DFT results

Q: What does r2SCAN meta-GGA give for the Mössbauer signal from 155Gd nuclei in Gd$_{2}$MoO$_{12}$Se$_{3}$ (P$\bar{1}$)?
A: The mean isomer shift against a source in SmPd3 is 0.58 mm/s.

Task: estimate the r2SCAN meta-GGA result for the Mössbauer signal from 155Gd nuclei in Gd$_{2}$VO$_{8}$As (I$\bar{4}$m2).
Answer: mean isomer shift against a source in SmPd3 0.59 mm/s

Q: What does r2SCAN meta-GGA give for the Mössbauer signal from 155Gd nuclei in CsGdC$_{2}$O$_{6}$ (P$\bar{1}$)?
A: The mean isomer shift against a source in SmPd3 is 0.61 mm/s.